Simulation summary

crystal; symmetry; method; result
AgSc2Si2; P4/mbm, No. 127; DFT (r2SCAN); "unit-cell volume (10 atoms) 178.0 Å³; volume per atom 17.80 Å³"
InHgBi2Sb2; Pm; r2SCAN+SOC; unit-cell volume (6 atoms) 183.1 Å³
NaS; R3m, No. 160; PET-MAD-S 1.6+D3(BJ) (machine-learned potential); unit-cell volume (hexagonal axes, 12 atoms) 259.8 Å³
V2As; Pmmn; DFT (r2SCAN); "unit-cell volume (6 atoms) 86.70 Å³; volume per atom 14.45 Å³"